Simulation summary

Task: estimate the r²SCAN+rVV10 result for monoclinic AlCuTeSe [Cc].
Answer: volume of the conventional unit cell (16 atoms) 385.1 Å³ and volume per atom 24.07 Å³

Task: estimate the HSE06 result for cubic FeLuSr$_2$O$_6$ [Fm$\bar{3}$m].
Answer: volume of the conventional unit cell 508.1 Å³ and number of atoms in the cell 40

Task: estimate the r2SCAN result for tetragonal Cu$_3$SiTe$_4$ [I$\bar{4}$2m].
Answer: volume of the conventional unit cell 409.4 Å³ and number of atoms in the cell 16

Task: estimate the PET-MAD-S 1.6 (machine-learned potential) result for tetragonal PtCu [P4/mmm].
Answer: volume of the conventional unit cell 27.00 Å³, number of atoms in the cell 2 and volume per atom 13.50 Å³

Q: What does MACE-MPA-0 (machine-learned potential) give for hexagonal Al$_3$Cu$_3$Ni$_2$ [P$\bar{6}$m2]?
A: The volume of the conventional unit cell (Z = 1) is 105.9 Å³.

Task: estimate the r2SCAN result for trigonal SrGePN$_3$ [P3$_1$21].
Answer: volume of the conventional unit cell (18 atoms) 300.4 Å³ and volume per atom 16.69 Å³

Q: What does WC give for cubic SiSn [F$\bar{4}$3m]?
A: The volume of the conventional unit cell is 215.7 Å³ and the number of formula units Z is 4.

Q: What does SCAN+rVV10 give for SmB5C [P4mm]?
A: The volume of the conventional unit cell is 66.74 Å³ and the number of formula units Z is 1.

Q: What does r2SCAN give for SrMnCoP2 [P4/nmm]?
A: The volume of the conventional unit cell (Z = 2) is 180.2 Å³.

Q: What does mBEEF give for Ag2SrO2 [P-3m1]?
A: The volume of the conventional unit cell (Z = 1) is 81.97 Å³.

Task: estimate the PBE+U result for monoclinic W$_2$CrKO$_8$ [C2/m].
Answer: volume of the conventional unit cell (Z = 2) 430.8 Å³ and volume per atom 17.95 Å³

Task: estimate the r²SCAN+rVV10 result for monoclinic Ag$_3$SbSe$_2$S$_2$ [C2].
Answer: volume of the conventional unit cell (Z = 2) 388.8 Å³